First-principles data

## Ag₄Au₃Zn (#12)
r2SCAN results
volume-normalised absorption cross-section of a small spherical particle in water over 400–700 nm: 33 μm²/μm³
volume-normalised absorption cross-section of a small spherical particle in water over 700–1350 nm: 1.4 μm²/μm³

## a-Al₀.₅Si₀.₅N₁.₁₇ on a monolayer WSe₂ substrate
r2SCAN results
remark: a learned potential made the glass; this method failed its lab check
density of the insulating layer: 2.800 g/cm^3
ε_inf (insulator): 3.955

## Mn₃FeIr₁₂ (#229)
PBEsol results
electronic density of states near the Fermi level (within about 0.4 eV): 1.078 states/eV per atom
spin polarization near the Fermi level: 23.94 %
maximum site-projected spin moment: 2.475 Bohr magnetons
magnetocrystalline anisotropy energy (positive for an easy axis): 0.000 meV per atom
magnetocrystalline anisotropy energy density (positive for an easy axis): 0.000 MJ/m³
μ_orb of the most magnetic element: 0.128 Bohr magnetons

## Sb3InTe6 (R-3m), R-3m order with 0% unlike pairs
MACE-MPA-0 (machine-learned potential) results
remark: doubtful: it includes the strain energy of another functional's geometry
total energy with respect to the R3m-ordered phase: 1.044 meV per atom